{"formula": "Ni4PtGa", "sg": "Imma", "xc": "r2SCAN", "site-projected magnetic moment of Pt [μ_B]": 0.34}
{"formula": "Lu3AlO", "sg": "Pm-3m", "xc": "r2SCAN+rVV10", "cell volume per atom [A^3/atom]": 19}
{"formula": "Cu2SiS3", "sg": "Cmc21", "case": "holes", "xc": "HSE06+SOC", "maximum PF/τ at 300 K [×10¹⁰ W/(m K² s)]": 7.5, "maximum PF/τ at 600 K [×10¹⁰ W/(m K² s)]": 26, "maximum PF/τ at 900 K [×10¹⁰ W/(m K² s)]": 45}
{"formula": "CuAu", "sg": "C2/m", "xc": "r2SCAN", "average QTAIM charge of Cu [e]": 0.30, "average QTAIM charge of Au [e]": -0.30}
{"formula": "stannite-type copper zinc germanium sulfide", "case": "substitutional Li impurity at the Zn site, at the chemical potential limit most favorable to the defect", "xc": "r2SCAN with HSE06 band edges", "formation energy (E_F = E_g/2) [eV]": 0.06}
{"formula": "Ra2MgPuO6", "sg": "Fm-3m", "xc": "HSE06", "theoretical minimum direct band gap [eV]": 2.70}
{"formula": "La4AsPTe2", "sg": "P2/m", "xc": "r2SCAN+rVV10", "(ρλ)_max (worst transport axis) [×10⁻¹⁶ Ω m²]": 33.8}
{"formula": "Tl2CrPu3O12", "sg": "C2/m", "xc": "r2SCAN+U", "E_hull [meV/atom]": 213, "ρ [g/cm³]": 8.25}
{"formula": "La2NTeF", "sg": "I-4m2", "xc": "r2SCAN", "remark": "signs depend on the cell's orientation", "piezoelectric stress coefficient e15 [C/m2]": 0.62, "piezoelectric stress coefficient e31 [C/m2]": -0.15}
{"formula": "Au6GaGe", "sg": "P-1", "xc": "r2SCAN", "L* (CIELAB colour)": 89, "colour parameter a*": -1, "colour coordinate b*": 4, "chroma C*": 4}
{"formula": "VPd4Al", "sg": "P4/mmm", "xc": "r2SCAN", "incompressibility [GPa]": 169}
{"formula": "α-SnS", "sg": "Pnma", "xc": "HSE06+SOC", "undoped electrical conductivity over relaxation time along the a axis at 600 K [×10¹⁸ per Ω m s]": 0.0078, "undoped electrical conductivity over relaxation time along the a axis at 900 K [×10¹⁸ per Ω m s]": 0.12, "undoped electrical conductivity over relaxation time along the b axis at 600 K [×10¹⁸ per Ω m s]": 0.0092, "undoped electrical conductivity over relaxation time along the b axis at 900 K [×10¹⁸ per Ω m s]": 0.14, "intrinsic electrical conductivity in the c direction divided by the relaxation time at 600 K [×10¹⁸ per Ω m s]": 0.0057, "intrinsic electrical conductivity in the c direction divided by the relaxation time at 900 K [×10¹⁸ per Ω m s]": 0.087}
{"formula": "MgY2Te4", "sg": "R-3m", "xc": "PET-MAD-S 1.6+D3(BJ) (machine-learned potential)", "wavenumber of the lowest-lying optical phonon at the Brillouin zone centre (negative if imaginary) [1/cm]": 32.29}
{"formula": "C8H18BrNO2SZn", "sg": "P-1", "xc": "r2SCAN+rVV10 shifted to the HSE06 gap", "long-wavelength index of refraction": 1.61, "high-frequency dielectric constant ε_∞": 2.60, "refractive index at a wavelength of 589 nm": 1.63, "optical anisotropy Δn in the long-wavelength limit": 0.062, "birefringence at a wavelength of 589 nm": 0.069, "constringence": 42}
{"formula": "Nd4MgIr", "sg": "F-43m", "xc": "r2SCAN", "density of states at the Fermi energy including spin-orbit interaction [per eV per atom]": 0.73}
{"formula": "amorphous Sb30As6Se64", "xc": "r2SCAN+rVV10", "mass density [g/cm³]": 5.054, "modulus of elasticity [GPa]": 18.528, "average bond length [Å]": 2.597, "ΔE_f [eV atom⁻¹]": -0.135}
{"formula": "(100) Zr3Fe surface", "sg": "Cmcm", "case": "6.5 Å thick film", "xc": "PBEsol", "surface energy per unit area [J m-2]": 2.0}
{"formula": "manganese sulfate", "sg": "Pnma", "xc": "r2SCAN+U", "incompressibility [GPa]": 70}
{"formula": "Sr2ZnMoO6", "sg": "P21/c", "xc": "r2SCAN", "Mo–O nearest-neighbor distance [Å]": 1.92, "Zn–O nearest-neighbor distance [Å]": 2.08, "Sr–O nearest-neighbor distance [Å]": 2.53}
{"formula": "yttrium(III) selenide", "sg": "Fddd", "xc": "r2SCAN and r2SCAN+rVV10", "largest ω_LO among the polar modes [1/cm]": 250}
{"formula": "V4WMn5", "sg": "P4/mmm", "xc": "r2SCAN", "V–Mn nearest-neighbor distance [Å]": 2.55, "W–Mn nearest-neighbor distance [Å]": 2.64}
{"formula": "CaSc2TiO6", "sg": "R3", "case": "Ti vacancy", "xc": "HSE06", "transition level (+4/+3) above E_v [eV]": 0.64, "transition level (+4/+3) below E_c [eV]": 4.56, "donor level (+1/0) above E_v [eV]": 1.30, "donor level (+1/0) below E_c [eV]": 3.90}
{"formula": "Yb2O2(CN2)", "sg": "P-3m1", "case": "T = 300 K", "xc": "r2SCAN", "median phonon group velocity (heat-carrying modes, minimum-κ direction) [km s⁻¹]": 2.2, "median τ of heat-carrying phonons along the direction of lowest κ [ps]": 14}
{"formula": "SrTi4(PO4)6", "sg": "R-3", "xc": "HSE06", "theoretical minimum direct band gap [eV]": 4.69, "theoretical band gap with SOC [eV]": 4.68}